First-principles data

With DFT (PBEsol), we obtain for a substitutional Zr impurity at the Ti site (Zr_{Ti}) in Hf2O6Ti in P42/mnm (substitution level 1/4) an energy of substitution of -1.00 eV. With r2SCAN+rVV10, we obtain for MoSe2Te2W in P3m1 a principal component of the electric field gradient at the tungsten site of -17.3 ×10²¹ V/m², an asymmetry parameter of the electric field gradient at W of 0.00, a principal component of the electric field gradient at the molybdenum site of -6.53 ×10²¹ V/m², an asymmetry parameter of the electric field gradient at Mo of 0.00, a magnitude of e²qQ/h at the Mo site of 3.47 MHz and a highest zero-field quadrupole resonance frequency of the Mo nuclei of 1.04 MHz. With r2SCAN+rVV10, we obtain for Ta(110) on a Mg2PN3(100) substrate a shortest distance across the interface of 2.19 Å and an interface dipole barrier of 3.19 eV. Calculations on CoAl(110) on TaN-ended Ta2N(−12−11) (ε-Fe2N structure) with r2SCAN+rVV10 yield a work of separation W_sep of 3.99 J m⁻², an effective work of adhesion min(W_sep, 2γ_metal) of 3.99 J m⁻², a contact angle of 61 deg and an equilibrium interfacial distance d0 of 2.15 Å. With DFT (r2SCAN), we obtain for Mn3Pt12Au in P4/mmm a Mn 3d projected DOS at the Fermi level (states/eV per Mn atom) of 0.21, a Pt 5d projected DOS at the Fermi level (states/eV per Pt atom) of 0.82 and an Au 5d projected DOS at the Fermi level (states/eV per Au atom) of 0.25. With DFT (r2SCAN), we obtain for AlB2Ni5 in Immm an average Bader volume of Ni of 11.7 Å^3, an average Bader volume of Al of 7.0 Å^3 and an average Bader volume of B of 7.2 Å^3. Calculations on AgFe2Hf3 in P4/mmm with DFT (r2SCAN) yield a per-atom electron population of the occupied Hf(5d) states of 3.1, a hafnium 5d band centre (filled states only, Fermi level at zero) of -2.26 eV, a per-atom electron population of the occupied Fe(3d) states of 6.9, an iron 3d band centre (filled states only, Fermi level at zero) of -1.73 eV, a per-atom electron population of the occupied Ag(4d) states of 9.7 and a silver 4d band centre (filled states only, Fermi level at zero) of -5.49 eV. With DFT (PBEsol), we obtain for Ga2Te5 in I4/m (uniaxially strained by +1% along [100]) (remark: doubtful) a me* of 0.15 m₀. With DFT (r2SCAN), we obtain for AlN2Zr in P4/mmm a shear elastic modulus of 138 GPa and a tensile modulus of 346 GPa. Calculations on Fm-3m PaN(100) on Pnma Sr3GeO(010) with r2SCAN+rVV10 yield a shortest distance across the interface of 2.11 Å and an interface dipole barrier of 0.45 eV. With r2SCAN+rVV10, we obtain for SeSnTeZn in Amm2 a mean atomic volume of 26.7 Å^3/atom. Calculations on AlB2Mn2 MAB phase (uniaxially strained by -1% along [100]) with DFT (r2SCAN) yield a lowest zone-center optical phonon frequency (negative if imaginary) of 213.6 cm^-1. Calculations on the Cl-Mg pair (Cl_{O}–Mg_{Zr}) in monoclinic O2Zr in P21/c with hybrid DFT (HSE06) (remark: the host may rearrange around Cl_O–Mg_Zr(+1)) yield an Eb for Cl_{O}[+] + Mg_{Zr}[0] → (Cl_{O}–Mg_{Zr})[+] (positive if bound) of 1.33 eV. With DFT (r2SCAN), we obtain for O8S2Zr in Pnma (at a temperature of 300 K) a cubic anharmonicity of the forces at classical thermal amplitudes as a percentage of the harmonic term of 13. Calculations on the (211) surface of ScAu2Al in Fm-3m with DFT (r2SCAN) yield a vacuum work function of 3.99 eV. Calculations on mobile electrons in Dy2O2Te in I4/mmm with hybrid DFT (HSE06) yield a 300 K Seebeck coefficient when doped to 1e+18 carriers per cubic centimeter of -618 μV K⁻¹, a 300 K Seebeck coefficient when doped to 1e+19 carriers per cubic centimeter of -420 μV K⁻¹, a 300 K Seebeck coefficient when doped to 1e+20 carriers per cubic centimeter of -222 μV K⁻¹ and a 300 K Seebeck coefficient when doped to 1e+21 carriers per cubic centimeter of -46 μV K⁻¹. With DFT (r2SCAN), we obtain for IrMnSnTi in F-43m a me* of 0.68 m₀. Calculations on Fe3O8RhZn2 in R-3m with r2SCAN+U and HSE06 yield a band center of the strongest IR absorption of 356 cm^-1, an IR intensity of the most intense mode of 3203 km/mol, a total IR intensity of 9764 km/mol and a maximum polar LO phonon wavenumber of 654 cm^-1. With DFT (r2SCAN), we obtain for CaPt4Zn8 in I4/mmm a DOS at EF with SOC of 0.34 per eV per atom and a SOC-corrected cohesive energy of 3.18 eV/atom. With DFT (r2SCAN), we obtain for Ir2WZn in P4/mmm an average Bader volume of W of 12.5 Å^3, an average Bader volume of Ir of 17.2 Å^3 and an average Bader volume of Zn of 10.3 Å^3. Calculations on Ag2O3(110) covered by BeO(10-10) with r2SCAN+rVV10 with HSE06 band edges yield a valence band offset Ev(film) − Ev(substrate) of -1.02 eV and a conduction band offset Ec(film) − Ec(substrate) of 6.88 eV. Calculations on ScNi4Ge2 in P42/mnm with DFT (r2SCAN) yield a mean Bader effective charge QB of Sc of 1.62 e, a mean Bader effective charge QB of Ni of -0.22 e and a mean Bader effective charge QB of Ge of -0.36 e. With DFT (r2SCAN), we obtain for Gd(IO3)3 in P21/c a μ0M of 0.40 T. Calculations on Cd2S2SeZn in P1 with hybrid DFT (HSE06) yield a D_calc of 5.472 g/cm3, a mean nearest-neighbour (NN) spacing of 2.469 Å, an a of 4.002 Å, a unit cell dimension b of 6.999 Å, a cell parameter along the c axis of 10.20 Å and a mean distance d_avg of the 2 nearest atoms from the Zn site of 2.407 Å.